Within r2SCAN, Ag2CdSiTeS3 in Cm is found to have a Fröhlich effective mass for holes of 0.93 m_e and an electron Fröhlich mass of 0.19 m_e.

olivine-type Ca<sub>2</sub>SiS<sub>4</sub> was studied in r2SCAN, where its Fröhlich effective mass for holes equals 2.3 m_e and its electron Fröhlich mass equals 1.4 m_e.

Al<sub>8</sub>SbAs<sub>7</sub> in No. 216 was studied in r2SCAN, where its Fröhlich effective mass for holes equals 0.52 m_e and its electron Fröhlich mass equals 0.27 m_e.

Within r2SCAN, rocksalt ScN in No. 225 is found to have a Fröhlich effective mass for holes of 0.41 m_e and an electron Fröhlich mass of 0.29 m_e.